Calculated properties

## TiPt3S3Te4Se (Cm), +2.4% biaxial strain in the (100) plane
r2SCAN+D3(BJ) results
longest distance from S to its first shell of neighbours: 2.459 Å
strain normal to the (100) plane: -3.447 %

## ReSnTeS2Se (Cm), +1.5% biaxial strain in the (010) plane
DFT (r2SCAN) results
longest distance from S to its first shell of neighbours: 2.572 Å
strain normal to the (010) plane: -0.388 %

## Cu2Sc2STe3 (C2), +1.5% biaxial strain in the (100) plane
DFT (r2SCAN) results
longest distance from S to its first shell of neighbours: 2.439 Å
strain normal to the (100) plane: -1.157 %